Computed values

HSE06 hybrid DFT gives Pb₂US₄Br (space group C2/m, monoclinic) a calculated E_gap of 1.76 eV.
HSE06 hybrid DFT gives a (110) slab of MgIr₂In (space group Fm3̄m, cubic) (6.7 Å film) a calculated E_gap of 0.00 eV.
HSE06 hybrid DFT gives the (110) surface of NiNbO4 (space group I41md) (9.3 Å film) a calculated E_gap of 1.29 eV.
r2SCAN meta-GGA predicts that In₂Al₄P₃Sb₃ (space group P3m1, trigonal) (-3% biaxial strain in the (11-20) plane) has a calculated E_gap of 0.00 eV.